First-principles data

Compound  Symmetry  Functional  Bulk elastic modulus [GPa]
NdBiO$_{2}$Cl$_{2}$  P4/nmm  r2SCAN+rVV10  73
Ag$_{3}$GeF$_{7}$  Cm  r2SCAN  46
Mg2Cd2SSe3  P3m1  PBEsol  52
Ti$_{3}$Mo$_{2}$C$_{3}$N$_{2}$  P6$_{3}$/mmc  r2SCAN  317
V2CdC  P63/mmc  r2SCAN  135
ScMoBC  Cmcm  PBEsol  232
C$_{21}$H$_{18}$O$_{7}$  P1  r2SCAN+rVV10  12
Ag5Mg3F12  P-62m  r2SCAN  78